Calculated properties

Q: What does DFT-PBEsol give for tetragonal BaCuSn₃ (I4mm, #107)?
A: The ρλ perpendicular to the c-axis is 16.38 10⁻¹⁶ Ω m², the ρ0λ along c is 74.10 10⁻¹⁶ Ω m², the Poisson's ratio from the Hill-averaged bulk and shear moduli is 0.300, the polycrystalline longitudinal sound velocity is 3.550 km s⁻¹, the transverse elastic wave velocity in the polycrystal is 1.898 km s⁻¹ and the Debye temperature (elastic) is 213.1 K.

Task: estimate the r²SCAN+rVV10 shifted to the HSE06 gap result for trigonal Ca₂I₆Mg (P3̄1m, #162).
Answer: ordinary refractive index at 589 nm 2.05 and c-axis refractive index at 589 nm 2.01

Task: estimate the r²SCAN with spin–orbit coupling result for positive charge carriers (holes) in hexagonal bismuth tellurium chloride (P6₃mc, #186) (remark: The undoped crystal's own electrons and holes change the coefficient by 10 μV/K or more up to 10¹⁸ per cm³ at 600 K and up to 10¹⁹ at 900 K, and the second set's often at heavier doping and lower temperature too. Those values, of which some even have their sign reversed, hang on the gap, and on giving electrons and holes the same relaxation time. r2SCAN usually makes a gap too narrow. HSE06 gives these bands a gap of 0.78 eV).
Answer: peak thermoelectric power factor per relaxation time at room temperature 2.4 ×10¹⁰ W/(m K² s), peak thermoelectric power factor per relaxation time at 600 K 9.2 ×10¹⁰ W/(m K² s) and peak thermoelectric power factor per relaxation time at 900 K 19 ×10¹⁰ W/(m K² s)

Q: What does DFT-r2SCAN give for orthorhombic Ag₂B₃Ir₄ (Amm2, #38)?
A: The N(EF) including spin-orbit coupling is 0.31 per eV per atom.

Task: estimate the DFT-HSE06 result for Kᵢ in amorphous O-Hf-Si-N (18.2 at.% Hf, 18.2 at.% Si and 18.2 at.% N, balance O) (remark: this method failed its lab check in oxides; a learned potential made the glass; the carrier often lies away from the defect).
Answer: CTL standard deviation across sites, (+1/0), relative to E_VBM 0.27 eV

Task: estimate the DFT-r2SCAN result for monoclinic AgGe₂Na₅S₇ (C2/c, #15).
Answer: bulk/shear modulus ratio 2.07, longitudinal speed of sound 4.10 km s⁻¹, shear wave velocity 2.22 km s⁻¹, Debye sound velocity vD 2.48 km s⁻¹, Debye characteristic temperature 262 K and κ_min 0.60 W/mK

Task: estimate the r²SCAN and r²SCAN+rVV10 result for orthorhombic Ag₃NbS₂Te₂ (Cmm2, #35).
Answer: refractive index for polarisation parallel to the a-axis 2.562, refractive index for light polarized along the b axis 2.460 and refractive index for light polarized along the c axis 2.395

Q: What does HSEsol+SOC give for tetragonal Co₃Si₅V (I4̄m2, #119)?
A: The D(E) averaged from about 0.4 eV below to about 0.4 eV above EF is 0.261 states/eV per atom.

Q: What does r²SCAN with spin–orbit coupling give for orthorhombic AlB₂Fe₅Zr₂ (Pbam, #55)?
A: The orbital contribution to the Zr magnetic moment with spins oriented along the c axis is -0.001 μ_B and the orbital magnetic moment of zirconium with spins along the b axis is -0.003 μ_B.

Task: estimate the PBEsol+DMFT result for monoclinic CdCo₂La₄Zn₂ (P2/m, #10).
Answer: largest screened d-shell local moment in the paramagnetic phase 0.264 μ_B, highest instantaneous on-site magnetic moment of the d electrons 1.455 μ_B and quasiparticle mass enhancement 1.252

Q: What does DFT-HSE06 give for Sn_Sb (site 2 of 2) in trigonal AsGa₆P₃Sb₂ (P3m1, #156) (substitution level 1/6) (remark: doubtful: it includes the strain energy of another functional's geometry)?
A: The substitution energy E_sub is 0.83 eV.

Task: estimate the DFT-r2SCAN result for triclinic dimagnesium silicate (P1, #1).
Answer: incompressibility 35 GPa
As measured, Mg2SiO4 (forsterite) has a bulk modulus of 129 GPa (298 K, adiabatic, polycrystalline average).

Task: estimate the DFT-r2SCAN result for hexagonal C₂SZr₃ (101̄0) (P6₃/mmc, #194) (terminated by 0.5 S (out of ZrS) over Zr (out of ZrC), C (out of ZrC), ZrS₀.₅ (out of ZrS) and ZrC).
Answer: surface formation energy 2.00 J m⁻²

Q: What does DFT-PBEsol give for hexagonal AsTa₃Te₃ (P6₃/m, #176)?
A: The net spin moment is 0.00 Bohr magnetons per atom.

Task: estimate the DFT-r2SCAN result for v_Nb× in monoclinic lithium triniobate (P2₁/c, #14) (lattice site 4e, (x, y, z) = (0.25, 0.75, 0.43), at the Nb-rich chemical potential).
Answer: unrelaxed defect formation energy 19.06 eV and change in net magnetic moment 1 μ_B

Task: estimate the r²SCAN+rVV10 result for monoclinic Am₂Cl₈Cs (C2/m, #12).
Answer: site-resolved magnetic moment (Am) 5.59 μ_B

Q: What does r²SCAN+rVV10 with HSE06 band edges give for a NaBr (110) (Fm3̄m)/K₂PdCl₄ (201) (P4/mmm) stack?
A: The valence band offset (NaBr relative to K₂PdCl₄) is -0.02 eV and the conduction band offset (NaBr relative to K₂PdCl₄) is 2.27 eV.

Q: What does r²SCAN+rVV10 give for amorphous Ta₀.₆₈Sr₀.₃₂O₂.₀₂ (remark: a learned potential made the glass)?
A: The material density is 6.942 g/cm3, the Young modulus is 75.452 GPa, the average coordination number of the cations is 6.258, the average bond length is 2.209 Å and the E_form is -3.186 eV per atom.

Q: What does DFT-r2SCAN give for tetragonal CrNi₅ (110) (P4/mmm, #123) (8.6 Å thin film) (remark: doubtful: the cells may be in different spin or electronic states, so their differences needn't come from the stated change)?
A: The net spin moment is 1.05 Bohr magnetons per atom.

Task: estimate the r²SCAN+rVV10 result for cubic Cs₄SnTe₄ (P4̄3m, #215).
Answer: formation energy from the elements -1.01 eV per atom

Task: estimate the r²SCAN+rVV10 with HSE06 band edges result for interstitial As in In4As3P (P-43m) (remark: further charges may be stable).
Answer: (3+/+) thermodynamic transition level above the valence band edge 0.01 eV, (3+/+) thermodynamic transition level below the conduction band edge 0.65 eV, (+/0) thermodynamic transition level above the valence band edge 0.65 eV and (+/0) thermodynamic transition level below the conduction band edge 0.00 eV

Q: What does r²SCAN+rVV10 give for monoclinic AgBi₂ (C2/m, #12)?
A: The small-sphere absorption in water over the 400–700 nm range is 17 μm²/μm³ and the small-sphere absorption in water over the 700–1350 nm range is 3.3 μm²/μm³.

Task: estimate the HISS result for trigonal Co₂Ge₂Si (P3̄m1, #164).
Answer: lowest ω_opt(Γ) (< 0 if imaginary) 152.8 cm-1

Q: What does rigid-ion Morse (force field) give for orthorhombic distrontium stannate (Cmce, #64)?
A: The lowest ω_opt(Γ) (< 0 if imaginary) is -69.62 cm-1.

Task: estimate the r²SCAN+rVV10 result for tetragonal BaBi₂Zn (I4/mmm, #139).
Answer: average volume of barium atoms by Bader partitioning 28.7 Å^3, average volume of zinc atoms by Bader partitioning 18.4 Å^3 and average volume of bismuth atoms by Bader partitioning 39.6 Å^3

Q: What does r²SCAN with spin–orbit coupling give for positive charge carriers (holes) in Ni2In-type strontium difluoride?
A: The S (600 K, doping 1e+18 cm⁻³) is 802 uV/K, the S (600 K, doping 1e+19 cm⁻³) is 604 uV/K, the S (600 K, doping 1e+20 cm⁻³) is 406 uV/K and the S (600 K, doping 1e+21 cm⁻³) is 218 uV/K.

Q: What does DFT-r2SCAN give for monoclinic Ca₂CeP₄Zr (P2/m, #10)?
A: The calculated E_gap is 0.29 eV.

Task: estimate the r²SCAN+U result for cubic Br₆Fr₂KPu (Fm3̄m, #225).
Answer: average volume of francium atoms by Bader partitioning 50.9 Å^3, average volume of potassium atoms by Bader partitioning 20.1 Å^3, average volume of plutonium atoms by Bader partitioning 21.0 Å^3 and average volume of bromine atoms by Bader partitioning 46.1 Å^3

Q: What does DFT-r2SCAN give for Sr4HgF10 (I4/m)?
A: The cell volume per atom is 15.8 Å³ per atom.

Task: estimate the DFT-r2SCAN result for trigonal CuP₂YZn (P3m1, #156).
Answer: √⟨u_c²⟩ of P at 298 K 0.077 Å and r.m.s. amplitude of thermal vibration of P transverse to the c-axis at T = 298 K 0.077 Å

Task: estimate the PBEsol on HSE06 bands with spin–orbit coupling result for conduction-band electrons in cubic Cd₃Te₄Zn (P4̄3m, #215).
Answer: maximum phonon energy 23 meV

Task: estimate the BLYP result for LiScNiSi (F-43m) (remark: doubtful: the differences between the cells may be largely numerical noise or rounding).
Answer: lowest ω_opt(Γ) (< 0 if imaginary) 187.2 cm-1